First-principles data

According to DFT-PBEsol, InAl4As4Sb (R3m, rhombohedral) has a cell volume V (hexagonal axes) of 752.2 Å³, a number of formula units Z of 3 and a volume per atom of 25.07 Å³. According to PET-OMat-S (machine-learned potential), CaMgS2 (R-3m, rhombohedral) has a unit cell volume (hexagonal axes, 12 atoms) of 245.7 Å³. According to r2SCAN+rVV10, K3AsS4 (Pnma, orthorhombic) has a conventional cell volume (Z = 4) of 880.0 Å³. According to DFT-PBE, Ca2ZrSnO6 (P4/mmm, tetragonal) has a cell volume of 138.2 Å³, a number of atoms in the cell of 10 and a volume per atom of 13.82 Å³. At the GFN1-xTB (tight binding) level, zincblende GaN shows a unit-cell volume (8 atoms) of 103.3 Å³ and a volume per atom of 12.92 Å³. At the DFT-PBEsol level, rutile WO2 shows a unit-cell volume (6 atoms) of 66.01 Å³. According to vdW-DF3-opt1, C15 LaRh2 has a unit cell volume of 442.9 Å³, a number of formula units Z of 8 and a volume per atom of 18.45 Å³. At the DFT-HSE06 level, BaAu2P4 (Fddd) shows a unit cell volume (Z = 8) of 1307 Å³. At the DFT-PBEsol level, CuAu-ordered Ga2SbAs (P-4m2, tetragonal) shows a unit cell volume of 102.3 Å³, a number of formula units Z of 1 and a volume per atom of 25.58 Å³. According to DFT-PBEsol, Sc4S (R-3m, rhombohedral) has a conventional cell volume (hexagonal axes) of 327.8 Å³, a number of formula units Z of 3 and a volume per atom of 21.85 Å³. At the DFT-r2SCAN level, Fe2BeSi (P4/nmm) shows a volume of the unit cell (Z = 2) of 79.68 Å³. At the DFT-r2SCAN level, Ti6VMoC4 (R3m, rhombohedral) shows a unit cell volume (hexagonal axes, Z = 3) of 458.2 Å³ and a volume per atom of 12.73 Å³.